Calculated properties

At the r2SCAN+rVV10, quasi-harmonic to first order, at constant pressure, with the electrons' part, if any level, NaC6 [#191] shows a heat capacity at constant pressure at 300 K by r2SCAN of 84.7 J/(mol K). At the r2SCAN level, Nb8Rh [I4/mmm] shows an energy above hull of 0.0 meV/atom, a cohesive energy of 6.48 eV/atom, a states at Fermi level of 0.78 per eV per atom, an unenhanced Sommerfeld coefficient of 16.47 mJ/(mol K²) and a density of 8.95 g/cm³.